Computed values

| compound | space group | method | result |
|---|---|---|---|
| YSeO3F | P21/m | r2SCAN | effective mass of electrons 1.90 m₀ |
| SnZnRu2Sc4 | R-3m | r2SCAN | orbital-resolved DOS at EF for Sc 3d (eV⁻¹ per Sc atom) 0.47; orbital-resolved DOS at EF for Ru 4d (eV⁻¹ per Ru atom) 0.41; orbital-resolved DOS at EF for Zn 3d (eV⁻¹ per Zn atom) 0.011; orbital-resolved DOS at EF for Sn 5s (eV⁻¹ per Sn atom) 0.045; orbital-resolved DOS at EF for Sn 5p (eV⁻¹ per Sn atom) 0.13 |